DFT results

r2SCAN run on La5ZnGa4 in P4/mmm finished: elastic stiffness constant C11 = 75.2 GPa, elastic stiffness constant C12 = 38.1 GPa, elastic stiffness constant C13 = 45.6 GPa, elastic stiffness constant C33 = 74.5 GPa, elastic stiffness constant C44 = 38.7 GPa, elastic stiffness constant C66 = 36.5 GPa
r2SCAN+rVV10 run on Ta2VTe6 in C2/m finished: elastic stiffness constant C44 = 26.1 GPa, elastic stiffness constant C55 = 18.5 GPa, elastic stiffness constant C66 = 20.0 GPa, elastic stiffness constant C15 = 4.7 GPa, elastic stiffness constant C25 = 2.3 GPa, elastic stiffness constant C35 = 9.3 GPa
r2SCAN+U run on TiV3O8 in P1 finished: elastic stiffness constant C44 = 50.1 GPa, elastic stiffness constant C55 = 60.0 GPa, elastic stiffness constant C66 = 55.2 GPa, elastic stiffness constant C14 = -8.4 GPa, elastic stiffness constant C15 = -2.8 GPa, elastic stiffness constant C16 = 7.2 GPa
r2SCAN+rVV10 run on Sn4SI6 in C2/m finished: elastic stiffness constant C44 = 8.0 GPa, elastic stiffness constant C55 = 13.4 GPa, elastic stiffness constant C66 = 14.5 GPa, elastic stiffness constant C15 = 0.4 GPa, elastic stiffness constant C25 = 1.1 GPa, elastic stiffness constant C35 = 1.6 GPa
r2SCAN+rVV10 run on C10H12FeN6O2PdS4 in P-1 finished: elastic stiffness constant C45 = -3.6 GPa, elastic stiffness constant C46 = -3.1 GPa, elastic stiffness constant C56 = 2.6 GPa
r2SCAN run on SmAsS in Pnma finished: elastic stiffness constant C44 = 90.3 GPa, elastic stiffness constant C55 = 43.4 GPa, elastic stiffness constant C66 = 43.8 GPa
r2SCAN run on Tm3Os in Pnma finished: elastic stiffness constant C11 = 118 GPa, elastic stiffness constant C12 = 57.0 GPa, elastic stiffness constant C13 = 62.5 GPa, elastic stiffness constant C22 = 121 GPa, elastic stiffness constant C23 = 45.7 GPa, elastic stiffness constant C33 = 109 GPa
r2SCAN+rVV10 run on La6As3PSe2 in C2/m finished: elastic stiffness constant C11 = 167 GPa, elastic stiffness constant C12 = 26.2 GPa, elastic stiffness constant C13 = 30.6 GPa, elastic stiffness constant C22 = 131 GPa, elastic stiffness constant C23 = 68.1 GPa, elastic stiffness constant C33 = 124 GPa
r2SCAN run on Ni2RhIrAl4 in R-3m (remark: elastically unstable) finished: elastic stiffness constant C11 = 320 GPa, elastic stiffness constant C12 = 160 GPa, elastic stiffness constant C13 = 119 GPa, elastic stiffness constant C33 = 361 GPa, elastic stiffness constant C44 = 38.1 GPa, elastic stiffness constant C14 = -57.1 GPa
r2SCAN run on Sr2CuSbS5 in Cmc2_1 finished: elastic stiffness constant C11 = 129 GPa, elastic stiffness constant C12 = 28.3 GPa, elastic stiffness constant C13 = 36.3 GPa, elastic stiffness constant C22 = 59.6 GPa, elastic stiffness constant C23 = 36.8 GPa, elastic stiffness constant C33 = 52.5 GPa
r2SCAN run on ZnBe2S3 in Fdd2 finished: elastic stiffness constant C44 = 71.2 GPa, elastic stiffness constant C55 = 71.0 GPa, elastic stiffness constant C66 = 38.5 GPa
r2SCAN run on monoclinic Ag2CO3 finished: elastic stiffness constant C44 = 27.0 GPa, elastic stiffness constant C55 = 24.3 GPa, elastic stiffness constant C66 = 7.8 GPa, elastic stiffness constant C15 = 14.1 GPa, elastic stiffness constant C25 = 28.8 GPa, elastic stiffness constant C35 = 35.5 GPa
r2SCAN run on SmAgAs2 in Pnma finished: elastic stiffness constant C11 = 118 GPa, elastic stiffness constant C12 = 53.8 GPa, elastic stiffness constant C13 = 49.1 GPa, elastic stiffness constant C22 = 159 GPa, elastic stiffness constant C23 = 62.6 GPa, elastic stiffness constant C33 = 146 GPa
r2SCAN run on gamma-BaP2O6 finished: elastic stiffness constant C44 = 37.1 GPa, elastic stiffness constant C55 = 22.1 GPa, elastic stiffness constant C66 = 26.6 GPa, elastic stiffness constant C15 = -8.3 GPa, elastic stiffness constant C25 = 0.1 GPa, elastic stiffness constant C35 = 11.7 GPa
r2SCAN+rVV10 run on AuSbSe2 in R-3m finished: elastic stiffness constant C11 = 46.2 GPa, elastic stiffness constant C12 = 27.7 GPa, elastic stiffness constant C13 = 53.7 GPa, elastic stiffness constant C33 = 159 GPa, elastic stiffness constant C44 = 0.4 GPa, elastic stiffness constant C14 = 2.4 GPa
r2SCAN run on TiO2 in Pnma finished: elastic stiffness constant C44 = 53.6 GPa, elastic stiffness constant C55 = 25.7 GPa, elastic stiffness constant C66 = 24.0 GPa